Calculated properties

Q: What does DFT-PBEsol give for trigonal HgZnSSe (space group #156)?
A: The unit cell volume is 95.14 Å³ and the number of formula units Z is 1.

Q: What does DFT-r2SCAN give for alpha-titanium (space group #194)?
A: The conventional cell volume (2 atoms) is 34.69 Å³.

Task: estimate the DFT-PBEsol result for monoclinic RuAsSe (space group #4).
Answer: unit cell volume (Z = 4) 208.3 Å³ and volume per atom 17.36 Å³

Task: estimate the r²SCAN+rVV10 result for rhombohedral KBa2InTe3 (space group #160).
Answer: unit-cell volume (hexagonal axes) 878.6 Å³ and number of formula units Z 3

Task: estimate the DFT-r2SCAN result for NaGaSb (space group C2/m).
Answer: volume of the unit cell (Z = 4) 336.7 Å³

Q: What does DFT-PBEsol give for Cr3Si-type Ta3Si?
A: The volume of the conventional unit cell is 130.4 Å³ and the number of atoms in the cell is 8.

Task: estimate the DFT-PBEsol result for rhombohedral Hg2Zn3Se3Te2 (space group #160).
Answer: cell volume V (hexagonal axes) 811.6 Å³ and number of atoms in the cell 30

Q: What does PET-OMAD-S+D3(BJ) (machine-learned potential) give for rhombohedral Zn7S4Se3 (space group #160)?
A: The unit cell volume (hexagonal axes, 42 atoms) is 836.5 Å³.

Task: estimate the DFT-PBE result for Nowotny–Juza lithium zinc arsenide.
Answer: unit cell volume 212.3 Å³, number of atoms in the cell 12 and volume per atom 17.70 Å³

Q: What does DFT-r2SCAN give for monoclinic CuBS2 (space group #9)?
A: The volume of the unit cell is 268.8 Å³ and the number of atoms in the cell is 16.

Q: What does DFT-r2SCAN give for tetragonal TiRuAl6 (space group #123)?
A: The cell volume V (Z = 1) is 118.7 Å³.

Q: What does DFT-r2SCAN give for ZnAl2O4 spinel (space group Fd-3m)?
A: The unit cell volume is 527.3 Å³ and the number of atoms in the cell is 56.

Task: estimate the DFT-HSE06 result for TiTa5Pt2 (space group P-4m2).
Answer: unit cell volume (8 atoms) 135.3 Å³

Task: estimate the PET-MAD-S 1.6 (machine-learned potential) result for monoclinic Ta3VO10 (space group #6).
Answer: volume of the unit cell 187.1 Å³ and number of atoms in the cell 14

Q: What does DFT-r2SCAN give for tetragonal Ni2Zn2Ga (space group #139)?
A: The conventional cell volume (Z = 2) is 121.3 Å³.

Task: estimate the HSE06+D3(BJ) result for rhombohedral niobium diselenide (space group #166).
Answer: unit-cell volume (hexagonal axes, Z = 3) 184.2 Å³